| crystal | space group | theory | remark | result |
|---|---|---|---|---|
| Ge3Br4Cl2 | P-1 | r²SCAN+rVV10 | - | net moment m per formula unit 0.00 μB |
| MnCo6Pt | P4/mmm | PBE+rVV10L | another spin order may be lower | total magnetization 10.14 μB per formula unit |
| PbLaO2Cl | I4mm | r²SCANh | - | net magnetic moment 0.00 μB per formula unit |
| orthorhombic gallium sesquiselenide | - | r²SCAN+rVV10 | - | total magnetic moment 0.00 μB per formula unit |
| ScRh3B2 | C2/c | r2SCAN | - | magnetic moment 0.00 μB per formula unit |
| Mn2FeRuNi2Ga2 | P-4m2 | r2SCAN | another spin order may be lower | total magnetic moment 8.21 μB per formula unit |
| Ti3GaO | Pm-3m | r2SCAN | - | magnetic moment 2.79 μB per formula unit |
| CaAu6Si2 | R-3m | r2SCAN | - | net magnetic moment 0.00 μB per formula unit |
| PtNiCu2 | Pmm2 | HSE06 | another spin order may be lower | net magnetic moment 1.03 μB per formula unit |
| C3H8ON2F | P1 | HSE06+D3 | - | total spin moment 0.00 μB/formula unit |
| Rh3CoAl4 | P4/mmm | LDA | - | magnetic moment 0.00 μB per formula unit |
| ThCoGe3 | I4mm | r2SCAN | - | magnetic moment 0.00 μB per formula unit |
| Ga2GeSiTe2 | R3m | r²SCAN+rVV10 | - | magnetic moment 0.00 μB per formula unit |
| Ba2CeOsO6 | Fm-3m | r2SCAN | - | magnetic moment 0.00 μB/formula unit |
| Tl2ZrS3 | P21/m | r²SCAN+rVV10 | - | total spin moment 0.00 μB/formula unit |
| Nb2MoReS8 | P3m1 | HSE06 | another spin order may be lower | net magnetic moment 2.34 μB per formula unit |